Cu$_{2}$SnSiP$_{4}$ (space group I$\bar{4}$); PET-OMat-S (machine-learned potential); conventional cell volume: 315.9 Å³; number of formula units Z: 2
La$_{3}$Rh$_{9}$SiB$_{5}$ (space group P$\bar{6}$2m); r²SCAN; conventional cell volume (18 atoms): 255.4 Å³
scandium tin bromide ScSnBr$_{5}$ (space group Immm); PET-MAD-S 1.6 (machine-learned potential); conventional cell volume: 505.7 Å³; number of formula units Z: 2
MgTaVO6 (space group Cm); mBEEF; conventional cell volume: 213.0 Å³; number of atoms in the cell: 18; volume per atom: 11.84 Å³
ilmenite-type ZnGeO3 (space group R-3); MACE-MPA-0 (machine-learned potential); conventional cell volume (hexagonal axes): 310.0 Å³; number of formula units Z: 6
tantalum vanadium nitride TaVN$_{2}$ (space group Pmm2); r²SCAN; conventional cell volume: 38.87 Å³; number of atoms in the cell: 4
CsSc(SeO3)2 (space group Pnma); r²SCAN0; conventional cell volume: 688.8 Å³; number of atoms in the cell: 40
GaAlSeS (space group P3m1); PET-OMAD-S+D3(BJ) (machine-learned potential); conventional cell volume: 85.90 Å³; number of formula units Z: 1
Sn$_{3}$PbS$_{2}$Se$_{2}$ (space group C2/m); GGA-PBEsol; conventional cell volume: 407.7 Å³; number of formula units Z: 2; volume per atom: 25.48 Å³
LiCoO2 (space group P63mc); GGA-PBE; conventional cell volume (8 atoms): 66.21 Å³; volume per atom: 8.276 Å³
chromium nitride Cr$_{3}$N$_{2}$ (space group R$\bar{3}$m); PET-OMat-S (machine-learned potential); conventional cell volume (hexagonal axes, 15 atoms): 142.3 Å³; volume per atom: 9.490 Å³
titanium chromium telluride Ti$_{3}$CrTe$_{6}$ (space group R$\bar{3}$); DFT-LDA (remark: doubtful: the run may have ended in a false, metastable or unconverged electronic or spin state); conventional cell volume (hexagonal axes): 672.0 Å³; number of formula units Z: 3
Hf4AuZn (space group C2/m); GGA-PBEsol; conventional cell volume (Z = 2): 234.3 Å³
yttrium rhodium telluride YRhTe (space group F$\bar{4}$3m); r²SCAN+rVV10; conventional cell volume: 271.6 Å³; number of formula units Z: 4
scandium silver vanadium selenide Sc$_{3}$Ag$_{3}$VSe$_{8}$ (space group R$\bar{3}$m); PET-OMat-S (machine-learned potential); conventional cell volume (hexagonal axes): 1040 Å³; number of atoms in the cell: 45
CuSbTe$_{2}$ (space group R$\bar{3}$m); r²SCAN; conventional cell volume (hexagonal axes): 427.3 Å³; number of formula units Z: 3